DFT results

Within r²SCAN+U, CuMn2O6 (space group P-31m) is found to have a L* of 62, a colour parameter a* of -2, a b* of 4 and a chroma in the CIE L*a*b* colour space of 4.

Within r2SCAN meta-GGA, Pd3PtAu12 (space group #123) is found to have a L* of 78, a colour parameter a* of 7, a b* of -1 and a chroma in the CIE L*a*b* colour space of 7.

Pt2ZnAl2 (space group P4/mbm) was studied in r2SCAN meta-GGA, where its L* equals 82, its colour parameter a* equals 0.00, its b* equals -2 and its chroma in the CIE L*a*b* colour space equals 2.

Within r2SCAN meta-GGA, Mg2Co5GaB2 (space group #127) is found to have a L* of 75, a colour parameter a* of 2, a b* of 3 and a chroma in the CIE L*a*b* colour space of 4.

Within r2SCAN meta-GGA, CuGa8 (space group #139) is found to have a L* of 97, a colour parameter a* of 0.00, a b* of 1 and a chroma in the CIE L*a*b* colour space of 1.

Within r2SCAN meta-GGA, MgRuB4 (space group #55) is found to have a L* of 72, a colour parameter a* of -2, a b* of 6 and a chroma in the CIE L*a*b* colour space of 7.

Within r2SCAN meta-GGA, ScPt3Al2 (space group P63/mmc) is found to have a L* of 71, a colour parameter a* of 6, a b* of 0.00 and a chroma in the CIE L*a*b* colour space of 6.

Within r2SCAN meta-GGA, Cu4Au5In (space group #123) is found to have a L* of 86, a colour parameter a* of 2, a b* of 12 and a chroma in the CIE L*a*b* colour space of 12.

Hf2ZrRh3 (space group #123) was studied in r2SCAN meta-GGA, where its L* equals 74, its colour parameter a* equals -1, its b* equals 11 and its chroma in the CIE L*a*b* colour space equals 11.

NbWPd (space group P4/nmm) was studied in r2SCAN meta-GGA, where its L* equals 81, its colour parameter a* equals -1, its b* equals 1 and its chroma in the CIE L*a*b* colour space equals 1.

Ca2NiCuGa (space group #44) was studied in r2SCAN meta-GGA, where its L* equals 81, its colour parameter a* equals -3, its b* equals 3 and its chroma in the CIE L*a*b* colour space equals 4.

SeBr2 (space group #227) was studied in r²SCAN+rVV10, where its L* equals 67, its colour parameter a* equals 6, its b* equals 21 and its chroma in the CIE L*a*b* colour space equals 22.